Simulation summary

* BiMg2VO6 (Cmcm), (221) surface, ending in half a plane of O over half a plane of O and O: r2SCAN meta-GGA surface formation energy 0.80 J/m^2
* HgZn10Tl (I41/amd), (310) surface: r2SCAN meta-GGA surface formation energy 0.63 J/m^2
* (0 0 1) tetragonal Sr2IrO4 surface (I4/mmm, no. 139), O-terminated, with Sr beneath: r2SCAN meta-GGA surface formation energy 0.80 J/m^2
* (1 1 2) tetragonal Fe3Co4 surface (I4/mmm, no. 139): r2SCAN meta-GGA surface formation energy 2.88 J/m^2
* (1 2 1) orthorhombic YCu2 surface (Imma, no. 74): r2SCAN meta-GGA surface formation energy 1.23 J/m^2
* (2 0 -1) monoclinic Pb8Sn7RuTe16 surface (Cm, no. 8): r2SCAN+rVV10 surface formation energy 0.35 J/m^2
* PON (I212121), (101) surface: r2SCAN meta-GGA surface formation energy 1.27 J/m^2
* (1 1 0) tetragonal KAlTe2 surface (I4/mcm, no. 140): r2SCAN+rVV10 surface formation energy 0.30 J/m^2
* Li2CuO2 (Immm), (103) surface, ending in Li over O: r2SCAN meta-GGA surface formation energy 0.85 J/m^2
* MgSO4 (Pnma), (110) surface: r2SCAN+rVV10 surface formation energy 0.81 J/m^2
* (10-10) hexagonal PdAu3Cu2In3 surface (P-62m, no. 189), 6.6-Å-thick slab: r2SCAN meta-GGA surface formation energy 1.02 J/m^2
* (1 1 0) monoclinic Ag2In3Sn2 surface (C2/m, no. 12), 8.4-Å-thick slab: HSE06 hybrid DFT (remark: doubtful: it includes the strain energy of another functional's geometry) surface formation energy 0.35 J/m^2
* (0 1 0) orthorhombic TbAsSe surface (Pnma, no. 62), TbAsSe-terminated, with TbAsSe beneath: r2SCAN meta-GGA surface formation energy 1.00 J/m^2
* (20-21) hexagonal TiMoN2 surface (P-6m2, no. 187): r2SCAN meta-GGA surface formation energy 2.52 J/m^2
* (1 1 0) orthorhombic SrSnS2 surface (Pmn21, no. 31), 11.7-Å-thick slab: SevenNet-l3i5 (machine-learned potential) surface formation energy 0.59 J/m^2
* (1 2 0) monoclinic Cd31SnSe24S8 surface (Cm, no. 8): r2SCAN meta-GGA surface formation energy 0.32 J/m^2
* (1 0 1) orthorhombic ordered K0.75Li0.25Ge0.5Si0.5 surface (Pnma, no. 62): r2SCAN meta-GGA surface formation energy 0.33 J/m^2
* (20-21) hexagonal Sc5Pt9Si7 surface (P-6, no. 174): r2SCAN meta-GGA surface formation energy 1.68 J/m^2
* (10-11) O3-NaCoO2 surface, NSP calculation: r2SCAN meta-GGA surface formation energy 1.61 J/m^2
* (0001) hexagonal Ba3GaN3 surface (P63/m, no. 176): r2SCAN meta-GGA surface formation energy 0.43 J/m^2
* (1 0 0) tetragonal YPd7Si2 surface (I4/mmm, no. 139), 4.0-Å-thick slab: r2SCAN meta-GGA surface formation energy 1.60 J/m^2
* (0 0 1) orthorhombic KY(SeO3)2 surface (Pnma, no. 62), terminated by 2 O, with Se and Y beneath: r2SCAN meta-GGA surface formation energy 0.40 J/m^2
* (0 0 1) monoclinic Nb2Te surface (C2/m, no. 12): r2SCAN meta-GGA surface formation energy 0.43 J/m^2
* AlOF (P-6m2), (11-20) surface: r2SCAN meta-GGA surface formation energy 0.62 J/m^2